First-principles data

WC gives RuN2 (Pnnm) a unit cell volume (6 atoms) of 53.64 Å³. r2SCAN gives U₂NiSi₃ (uranium nickel silicide) (P6/mmm, #191) a volume of the conventional unit cell of 223.6 Å³ and a number of formula units Z of 2. rVV10 predicts that HfSnPtS₆ (hafnium tin platinum sulfide) (P3m1, #156) has a cell volume of 196.6 Å³ and a number of atoms in the cell of 9. PBEsol gives Y₃AlN (yttrium aluminum nitride) (Pm-3m, #221) a cell volume (Z = 1) of 105.2 Å³. revPBE+D3 predicts that K₄Si₂₃ (potassium silicide) (Pm-3n, #223) has a conventional cell volume (Z = 2) of 1056 Å³ and a volume per atom of 19.56 Å³. SevenNet-l3i5 (machine-learned potential) gives HfZrO₄ (hafnium zirconium oxide) (P2₁/m, #11) a conventional cell volume of 138.2 Å³, a number of atoms in the cell of 12 and a volume per atom of 11.51 Å³. r²SCAN+rVV10 predicts that GdScSi (gadolinium scandium silicide) (P4/nmm, #129) has a unit cell volume (Z = 2) of 137.9 Å³ and a volume per atom of 22.99 Å³. r2SCAN gives LaYIn₂O₆ (lanthanum yttrium indium oxide) (P3m1, #156) a unit cell volume of 135.9 Å³ and a number of formula units Z of 1. MACE-MPA-0 (machine-learned potential) gives Cd₃MnS₄ (cadmium manganese sulfide) (Pmm2, #25) a unit-cell volume of 201.3 Å³ and a number of atoms in the cell of 8. r2SCAN gives ZnH2C4O4 (C2/c) a volume of the unit cell of 479.6 Å³ and a number of formula units Z of 4. rigid-ion Morse (force field) gives ZrGe₂SiO₈ (Cmm2, #35) a volume of the unit cell (24 atoms) of 238.9 Å³. PBE predicts that FeAuB8 (C2/m) (remark: doubtful) has a cell volume of 168.2 Å³ and a number of formula units Z of 2. r²SCAN+rVV10 gives Rb(HNO₃)₂(NO₃) (P1, #1) a cell volume (Z = 2) of 381.0 Å³. PBEsol gives TaVO₄ (tantalum vanadium oxide) (Pmmm, #47) a unit cell volume of 130.9 Å³ and a number of atoms in the cell of 12. r2SCAN gives NaLaSn₂(P₂S₆)₂ (P1, #1) a unit cell volume (Z = 1) of 464.0 Å³. rigid-ion Morse (force field) gives SnSiO₄ (Pnc2, #30) a cell volume of 126.3 Å³ and a number of atoms in the cell of 12.